Computed values

r²SCAN run on Cr3Ir [Pm-3n] finished: unit cell volume = 104.9 Å³, number of formula units Z = 2
r²SCAN run on Y10C3Bi4 [I4/mmm, tetragonal] finished: unit cell volume (Z = 2) = 848.0 Å³, volume per atom = 24.94 Å³
r2SCAN+D3(BJ) run on ZrSnS4 [P2/m] finished: unit cell volume (6 atoms) = 138.0 Å³, volume per atom = 23.00 Å³
r2SCAN+rVV10 run on Tl2PbSiTe4 [I-42m] finished: unit cell volume = 529.3 Å³, number of formula units Z = 2
BEEF-vdW run on CoIn4 [I4/mmm, tetragonal] finished: unit cell volume (10 atoms) = 235.6 Å³, volume per atom = 23.56 Å³
OFR2 run on Rh2LuCa [P4/mmm, tetragonal] finished: unit cell volume = 75.36 Å³, number of formula units Z = 1
r2SCAN+SOC run on W3Ti2V [P4/mmm, tetragonal] finished: unit cell volume = 92.36 Å³, number of atoms in the cell = 6, volume per atom = 15.39 Å³
r²SCAN run on Na4CuO4 [Cmcm] finished: unit cell volume = 495.4 Å³, number of atoms in the cell = 36
r²SCAN run on Hf3GaN5 [Pm, monoclinic] finished: unit cell volume (Z = 2) = 229.9 Å³
r²SCAN run on thortveitite (Sc2Si2O7) [C2/m, monoclinic] finished: unit cell volume (Z = 2) = 253.0 Å³
GGA-PBEsol run on Ta4NiAl [I422] finished: unit cell volume (Z = 2) = 192.0 Å³, volume per atom = 16.00 Å³
GGA-PBEsol run on Zr2Fe [I4/mcm] finished: unit cell volume = 215.5 Å³, number of formula units Z = 4
rMS-RPBEl run on SnFe4C2Se [P-6m2, hexagonal] finished: unit cell volume = 93.40 Å³, number of atoms in the cell = 8, volume per atom = 11.67 Å³
r²SCAN run on Na2GeOS2 [Cmc21, orthorhombic] finished: unit cell volume = 499.7 Å³, number of formula units Z = 4, volume per atom = 20.82 Å³
r²SCAN run on KHoC2O6 [C2/c, monoclinic] finished: unit cell volume (40 atoms) = 513.2 Å³
r²SCAN run on ordered Ni2Si0.5Ge0.5 [P-6m2, hexagonal] finished: unit cell volume = 66.47 Å³, number of atoms in the cell = 6
HSEsol run on Cu2AgRbCl4 [I222, orthorhombic] finished: unit cell volume = 414.9 Å³, number of formula units Z = 2
r²SCAN run on SnTi3 [Pm-3m, cubic] finished: unit cell volume (4 atoms) = 73.68 Å³
r²SCAN run on Al2Ta [Cmmm, orthorhombic] finished: unit cell volume (Z = 4) = 190.9 Å³
SevenNet-0 (machine-learned potential) run on CuMg4O5 [I4/mmm, tetragonal] finished: unit cell volume = 192.5 Å³, number of formula units Z = 2
r2SCAN+rVV10 run on PbCa3Br8 [P63mc, hexagonal] finished: unit cell volume (Z = 2) = 822.0 Å³
rev-vdW-DF2 run on Ti2AsPSe8 [C2/m, monoclinic] finished: unit cell volume (24 atoms) = 537.1 Å³
r2SCAN+rVV10 run on Sn3Ge2S10 [P-3m1] finished: unit cell volume = 326.5 Å³, number of atoms in the cell = 15
r²SCAN run on Be2MgN2 [P-3m1, trigonal] finished: unit cell volume = 37.85 Å³, number of formula units Z = 1
GGA-PBEsol run on Pt3Co3MoTi [P-4m2, tetragonal] finished: unit cell volume (8 atoms) = 105.9 Å³, volume per atom = 13.24 Å³
r2SCAN+U run on Co2Ag3F7 [Cm, monoclinic] finished: unit cell volume (24 atoms) = 311.3 Å³
PET-MAD-S 1.6 (machine-learned potential) run on SnHgLi2S2Se2 [Fmm2, orthorhombic] finished: unit cell volume (Z = 4) = 786.2 Å³
optB88-vdW run on AgY2F8 [C2/m, monoclinic] finished: unit cell volume = 320.6 Å³, number of atoms in the cell = 22
r2SCAN+D4 run on Ga4AgGeSb3 [P-43m, cubic] finished: unit cell volume (Z = 1) = 227.8 Å³
PET-OMAD-S (machine-learned potential) run on Ca2BaS3 [Immm, orthorhombic] finished: unit cell volume (12 atoms) = 318.5 Å³
GGA-PBE run on Pb2SiC [Cm] finished: unit cell volume (Z = 4) = 367.0 Å³
r²SCAN run on InNaSeTe [I212121, orthorhombic] finished: unit cell volume (Z = 4) = 542.5 Å³